compound; symmetry; functional; result
Ta2W3C5; P-6m2; optB86b-vdW; unit cell volume (Z = 1) 108.6 Å³
CrTiHf2N4; Imma; PBEsol; unit cell volume (Z = 4) 323.0 Å³
Lu2FeCo3; P63/mmc; PBE; "unit cell volume 178.7 Å³; number of formula units Z 2"
Hg2Zn3MgO6; Pm; SevenNet-l3i5+D3(BJ) (machine-learned potential); "unit cell volume 146.7 Å³; number of atoms in the cell 12; volume per atom 12.22 Å³"
BiLiSiO4; Pnma; HSE06; unit cell volume (Z = 4) 352.0 Å³
H4NBr phase IV; -; r²SCAN+rVV10; "unit cell volume 62.99 Å³; number of atoms in the cell 6"
RhAuAl2; Cmme; r²SCAN; "unit cell volume 234.9 Å³; number of formula units Z 4"
YFe5B2; Immm; r²SCAN; "unit cell volume 188.3 Å³; number of formula units Z 2"
Ge2H12B2N2; P2_1/c; rVV10; "unit cell volume 345.7 Å³; number of atoms in the cell 36"
Sr3HfTiO7; I4mm; r²SCAN; unit cell volume (24 atoms) 332.2 Å³
RuMnYP2; I-4m2; r²SCAN; "unit cell volume 149.7 Å³; number of formula units Z 2; volume per atom 14.97 Å³"
CsKIn2Cl4; P2/m; r²SCAN+rVV10; "unit cell volume (8 atoms) 271.7 Å³; volume per atom 33.96 Å³"